Computed values

When AgAu$_{2}$Na$_{3}$Se$_{3}$ (space group C2/m) is calculated with r²SCANh, the enthalpy of formation is -0.74 eV per atom.
When AgAu$_{4}$Sn (space group C2/m) is calculated with r²SCAN, the enthalpy of formation is -0.04 eV per atom.
We ran LAK on Mn$_{3}$RhTi$_{4}$ (space group P4/mmm) (remark: doubtful: it includes the strain energy of another functional's geometry) and found that its enthalpy of formation is -0.10 eV per atom.
We ran r²SCAN+rVV10 on PaPu$_{2}$Rb$_{3}$Te$_{6}$ (space group C2/m) and found that its enthalpy of formation is -1.38 eV per atom.
When C$_{12}$H$_{19}$NOZn (space group P-1) is calculated with r²SCAN+rVV10, the enthalpy of formation is -0.17 eV per atom.
When Ca$_{2}$Ta$_{2}$O$_{7}$ (calcium pyrotantalate) (space group Cmcm) is calculated with r²SCAN, the enthalpy of formation is -3.29 eV per atom.
When Al$_{4}$AsB$_{4}$P$_{2}$Sb$_{5}$ (space group P1) is calculated with PET-MAD-S 1.6 (machine-learned potential), the enthalpy of formation is 0.14 eV per atom.
When Fr3Cu3Sb2 (space group R-3m) is calculated with HSE, the enthalpy of formation is -0.27 eV per atom.
We ran MACE-MPA-0+D3(BJ) (machine-learned potential) on Hf2Se4I3Br (space group P1) and found that its enthalpy of formation is -1.12 eV per atom.
We ran r²SCAN on La$_{2}$MnN$_{3}$ (space group P1) and found that its enthalpy of formation is -1.27 eV per atom.
We ran MACE-MPA-0 (machine-learned potential) on Ga$_{2}$Ni$_{3}$Sc (space group P6$_{3}$/mmc) and found that its enthalpy of formation is -0.55 eV per atom.
When Br$_{6}$Rb$_{2}$Ta (space group Fm-3m) is calculated with PET-MAD-S 1.6 (machine-learned potential), the enthalpy of formation is -1.61 eV per atom.
We ran r²SCAN+rVV10 on Sb$_{5}$Se$_{8}$ (space group F-43m) and found that its enthalpy of formation is -0.18 eV per atom.
We ran DFT-LDA on Zr8Cu2AsP (space group P4/m) (2 + 2 superlattice) (remark: doubtful: it includes the strain energy of another functional's geometry) and found that its enthalpy of formation is -0.55 eV per atom.
When B$_{2}$FeRu$_{2}$Zr (space group P-6m2) is calculated with r²SCAN, the enthalpy of formation is 0.03 eV per atom.
When Li4Ir2GaSi (space group P-4m2) is calculated with r²SCAN, the enthalpy of formation is -0.51 eV per atom.